First-principles data

Q: What does r2SCAN give for the (100) surface of rocksalt MgSe (Fm-3m, #225)?
A: The VBM depth below vacuum (semi-local functional) is 5.43 eV and the surface electron affinity χ from a semilocal functional is 2.95 eV.

Task: estimate the r²SCAN+rVV10 result for the (001) surface of Ca1 Cd3 Cl1 H1 Hg3 O7 (C2/m, #12) (against: GaN).
Answer: VBM depth below vacuum (semi-local functional) 8.50 eV and surface electron affinity χ from a semilocal functional 7.58 eV